Computed values

At the HSE level, RaCr2Bi2 intermetallic (space group #139) shows a magnetization M of 0.00 Bohr magnetons per atom.
According to r²SCAN+U, the barium zirconium vanadium oxide Ba4ZrV3O12 (space group #5) has an occupation n_2p per O atom of 5.0 and a centroid of the occupied O 2p PDOS (E_VBM = 0) of -3.56 eV.
At the r²SCAN level, Ba2Au2Al (space group C2/m) shows a stiffness matrix element C44 of 8.9 GPa, a stiffness matrix element C55 of 13.8 GPa, a stiffness matrix element C66 of 12.5 GPa, a stiffness matrix element C15 of -3.0 GPa, a stiffness matrix element C25 of -0.2 GPa and a stiffness matrix element C35 of -3.3 GPa.
According to r²SCAN with spin–orbit coupling, KMgBi intermetallic (space group #129) (remark: The undoped crystal's own electrons and holes change the coefficient by 10 μV/K or more up to 10¹⁸ per cm³ at 600 K and up to 10¹⁹ at 900 K, and the second set's often at heavier doping and lower temperature too. Those values, of which some even have their sign reversed, hang on the gap, and on giving electrons and holes the same relaxation time. r2SCAN usually makes a gap too narrow. HSE06 gives these bands a gap of 0.46 eV) has a carrier concentration n = p in the undoped material at 300 K of 3.1e+14 cm^-3, a carrier concentration n = p in the undoped material at 600 K of 9.5e+16 cm^-3 and a carrier concentration n = p in the undoped material at 900 K of 8.8e+17 cm^-3.
According to HSE12, Zr2InN (space group P63/mmc) has a volume of 17.3 Å³ per atom.
According to HSEsol, HgPdAu6 (space group I4/mmm) has a volume of 16.9 Å³ per atom.
At the r²SCAN level, La12Co6Bi intermetallic (space group #204) shows a saturation magnetic polarisation Js of 0.012 T and a DOS spin polarization at EF of 1 %.
According to r²SCAN+U, SrCoAs2O7 (space group P21/c) has a bulk modulus of 61 GPa.
At the r²SCAN level, Ba6MgPd intermetallic (space group #38) shows a stiffness matrix element C44 of 2.2 GPa, a stiffness matrix element C55 of 3.7 GPa and a stiffness matrix element C66 of 5.9 GPa.
According to r²SCAN, a randomly substituted solid solution of YxZr1−xB2 (x = 0.5) (space group #191) has a volume of 11.2 Å³ per atom.
According to N12, Ag2 K2 Se1 Te1 (space group #187) has a volume of 29.7 Å³ per atom.
At the r²SCAN level, the hafnium zirconium platinum antimonide Hf2ZrPt4Sb4 (space group #121) (at 600 K) shows an upper cut-off frequency enclosing 50% of the integrated spectral thermal conductivity κ(ω) for 100 nm grains of 52 cm⁻¹ and an upper cut-off frequency enclosing 90% of the integrated spectral thermal conductivity κ(ω) for 100 nm grains of 124 cm⁻¹.
According to r²SCAN+U, the manganese titanium oxide Mn2TiO6 (space group #162) has a bulk modulus of 243 GPa.
According to HSE, As2 Ba2 Ca2 O1 (space group #139) has a calculated bandgap energy of 1.08 eV.
At the r²SCAN+rVV10 level, Gd1 P2 S7 Tl2 (space group #12) shows an E_f of -0.88 eV per atom.
At the r²SCAN level, a randomly substituted solid solution of TaNbC (space group #164) shows an E_f of -0.64 eV per atom.